Calculations on alpha-PtTi with vdW-DF-cx yield a total magnetic moment per formula unit of 0.00 μB. With r²SCAN, we obtain for NpAl4 in Imma a total magnetic moment per formula unit of 0.00 μB. With GGA-PBE, we obtain for rhombohedral MnGeS<sub>3</sub> in R3 (remark: not the ground state) a total magnetic moment per formula unit of 0.03 μB. With r²SCAN, we obtain for orthorhombic Gd<sub>2</sub>GeO<sub>5</sub> in Pnma a total magnetic moment per formula unit of 3.50 μB. With r²SCAN, we obtain for cubic gadolinium indium oxide (Gd<sub>3</sub>In<sub>5</sub>O<sub>12</sub>) in Ia-3d (remark: the magnetic order is undecided) a total magnetic moment per formula unit of 21.0 μB. Calculations on rhombohedral thallium bismuth diselenide in R-3m with HSEsol yield a total magnetic moment per formula unit of 0.00 μB. With r²SCAN+rVV10, we obtain for tetragonal cerium ditelluride in P4/nmm a total magnetic moment per formula unit of 0.00 μB. With r²SCAN, we obtain for trigonal lithium lead gallium fluoride (LiPbGaF<sub>6</sub>) in P-31c a total magnetic moment per formula unit of 0.00 μB.